Simulation summary

## Zr<sub>2</sub>BaSrO<sub>6</sub> in #123
DFT-PBE results
cell volume (10 atoms): 148.7 Å³

## alpha-PbO2-type ZnF<sub>2</sub>
PET-OMat-S+D3(BJ) (machine-learned potential) results
cell volume V: 141.4 Å³
number of formula units Z: 4

## ScB<sub>3</sub>N<sub>4</sub> in #6
DFT-PBEsol results
volume of the unit cell: 64.61 Å³
number of formula units Z: 1

## In3SeBr7 in P3m1
r2SCAN+rVV10 results
unit cell volume (11 atoms): 327.1 Å³
volume per atom: 29.74 Å³